Simulation summary

Crystal & Space group & Method & Resistivity times mean free path along worst axis [×10⁻¹⁶ Ω m²] \\
\hline
GaMg$_{2}$Si & Amm2, orthorhombic & r²SCAN & 29.5 \\